Q: What does GGA-PBEsol give for α-Sr2VO4 (I4/mmm, No. 139) (remark: doubtful)?
A: The unit cell volume is 180.0 Å³ and the number of formula units Z is 2.

Task: estimate the r²SCAN result for Ti2VAl (Cmcm, No. 63).
Answer: unit cell volume (16 atoms) 257.1 Å³

Q: What does r2SCAN+rVV10 give for B2SO6 (C2, No. 5)?
A: The unit-cell volume is 384.1 Å³ and the number of formula units Z is 4.

Task: estimate the MACE-MPA-0 (machine-learned potential) result for FeCoNi2 (R3m).
Answer: conventional cell volume (hexagonal axes, 24 atoms) 273.8 Å³ and volume per atom 11.41 Å³

Q: What does GGA-PBEsol give for ZnAl2Te4 (P4/nbm, No. 125)?
A: The volume of the conventional unit cell (14 atoms) is 390.6 Å³.

Task: estimate the r²SCAN result for CaInN (Pmma, No. 51).
Answer: unit cell volume (6 atoms) 116.9 Å³

Task: estimate the r2SCAN+rVV10 result for BaCu3Se3 (Pm-3n, No. 223).
Answer: unit cell volume 306.5 Å³ and number of atoms in the cell 14

Q: What does GGA-PBEsol give for SbGaN2 (P3m1, No. 156)?
A: The volume of the unit cell (4 atoms) is 63.18 Å³ and the volume per atom is 15.80 Å³.

Task: estimate the HISS result for V5Ni (Cmmm, No. 65).
Answer: volume of the conventional unit cell (Z = 2) 149.5 Å³

Q: What does r2SCAN+rVV10 give for pyrite-type CdSe2 (Pa-3, No. 205)?
A: The conventional cell volume (12 atoms) is 292.7 Å³.

Q: What does GGA-PBEsol give for TiO2-II (Pbcn, No. 60)?
A: The cell volume V is 122.0 Å³, the number of atoms in the cell is 12 and the volume per atom is 10.17 Å³.

Task: estimate the PBE+D3(BJ) result for 2H-PbI2.
Answer: unit cell volume (3 atoms) 125.5 Å³ and volume per atom 41.83 Å³

Q: What does r²SCAN give for VCrIr6 (P4/mmm)?
A: The unit cell volume is 111.1 Å³ and the number of atoms in the cell is 8.

Task: estimate the MACE-MPA-0 (machine-learned potential) result for LaSc2LuO6 (R32, No. 155).
Answer: volume of the unit cell (hexagonal axes, Z = 3) 388.6 Å³ and volume per atom 12.95 Å³

Task: estimate the r2SCAN+rVV10 result for Fr4Br3Cl (Pm-3m, No. 221).
Answer: volume of the conventional unit cell 389.4 Å³ and number of formula units Z 1

Task: estimate the r2SCAN+rVV10 result for In3BiTe (P2_1/m, No. 11).
Answer: unit cell volume (10 atoms) 318.5 Å³